Within SCAN+rVV10, Sr2Ag6Al3Ga (P-6m2) is found to have a conventional cell volume of 241.4 Å³ and a number of atoms in the cell of 12. Within MACE-MPA-0 (machine-learned potential), CuPdLa2 (P4/mmm) is found to have a unit cell volume of 99.03 Å³ and a number of formula units Z of 1. Al3AsP2 (Cc) was studied in MACE-MPA-0 (machine-learned potential), where its volume of the conventional unit cell equals 515.9 Å³ and its number of atoms in the cell equals 24. V5O6 (P-1) was studied in r²SCAN+U, where its unit-cell volume (Z = 1) equals 113.4 Å³. Within LDA, GaAlP2 (Pmm2) is found to have a cell volume V (12 atoms) of 241.0 Å³. Au3Y3Sb4 (I-43d) was studied in r2SCAN, where its unit cell volume equals 972.0 Å³ and its number of atoms in the cell equals 40. MnBaO2 (P4_12_12) was studied in r2SCAN, where its conventional cell volume (16 atoms) equals 268.5 Å³ and its volume per atom equals 16.78 Å³. Within r²SCAN+rVV10, Pt3CoFe2 (P2/m) is found to have a cell volume (Z = 1) of 81.60 Å³ and a volume per atom of 13.60 Å³. Within PBEsol, HfTiO4 (hafnium titanate) (C2/m) is found to have a unit cell volume (24 atoms) of 304.8 Å³. Au2ZrSc (Pm) was studied in r2SCAN, where its unit-cell volume equals 80.80 Å³ and its number of formula units Z equals 1. Within HSE06, AlIn3P4 (I-42m) is found to have a unit-cell volume of 387.7 Å³, a number of atoms in the cell of 16 and a volume per atom of 24.23 Å³. La6SbBi5 (C2/m) was studied in r2SCAN, where its cell volume equals 880.2 Å³ and its number of formula units Z equals 2. LiTlCdO3 (Imm2) was studied in r2SCAN, where its cell volume (Z = 2) equals 148.4 Å³ and its volume per atom equals 12.37 Å³. Ba2NaTlI6 (P4/mmm) was studied in PBEsol, where its unit cell volume equals 578.3 Å³ and its number of atoms in the cell equals 10. SrGeSO6 (P312) was studied in r2SCAN, where its unit cell volume equals 105.7 Å³ and its number of atoms in the cell equals 9. Within PBEsol, Ni12ZrHfSb2 (I4/mmm) is found to have a conventional cell volume of 399.3 Å³ and a number of atoms in the cell of 32. Within WC, Cd4MgSe2Te3 (I-4m2) is found to have a unit cell volume of 618.0 Å³ and a number of formula units Z of 2. SnNbTi2 (Cmcm) was studied in HSE06, where its cell volume (Z = 4) equals 284.7 Å³. Within PET-MAD-S 1.6 (machine-learned potential), SrMgF4 (strontium magnesium fluoride) (Cmcm) is found to have a conventional cell volume of 323.9 Å³ and a number of atoms in the cell of 24. Within PBEsol, CoNi3Ag2Sb8 (Cm) is found to have a volume of the unit cell (Z = 2) of 578.0 Å³. As2O5 (C2/c) was studied in r2SCAN, where its unit cell volume (28 atoms) equals 318.6 Å³. Sn2CdZnP3As (P1) was studied in MACE-MPA-0 (machine-learned potential), where its unit cell volume equals 203.3 Å³ and its number of formula units Z equals 1. Within r2SCAN, Ir2InO6 (P2_1/m) is found to have a volume of the unit cell of 206.8 Å³, a number of formula units Z of 2 and a volume per atom of 11.49 Å³. Within HISS+SOC, InPt6Si (P4/mmm) is found to have a unit cell volume (8 atoms) of 120.4 Å³. Nb3Ca2SrO9 (P-3m1) was studied in PBEsol, where its cell volume equals 191.2 Å³, its number of atoms in the cell equals 15 and its volume per atom equals 12.74 Å³. SeCl4 (selenium tetrachloride) (P2_12_12_1) was studied in PBE+D3(BJ), where its conventional cell volume (Z = 4) equals 526.6 Å³. Within r2SCAN, K2OsF6 (P-3m1) is found to have a volume of the conventional unit cell (Z = 1) of 132.6 Å³ and a volume per atom of 14.73 Å³. Within r²SCAN+rVV10, NaCaVO4 (Cmcm) is found to have a unit cell volume (Z = 4) of 382.8 Å³ and a volume per atom of 13.67 Å³. AlZnCo2Ru2Ti2 (P-4m2) was studied in r²SCAN+rVV10, where its unit cell volume (Z = 1) equals 102.8 Å³ and its volume per atom equals 12.86 Å³. NbRhO4 (Cmm2) was studied in r2SCAN, where its cell volume V equals 402.8 Å³ and its number of atoms in the cell equals 36. Ti2SnBa3O9 (P4/mmm) was studied in MACE-MPA-0 (machine-learned potential), where its unit-cell volume (Z = 1) equals 203.9 Å³ and its volume per atom equals 13.59 Å³. Within HSE06, Cu2CrV6Ti6 (Fmmm) is found to have a unit-cell volume (Z = 4) of 855.2 Å³ and a volume per atom of 14.25 Å³.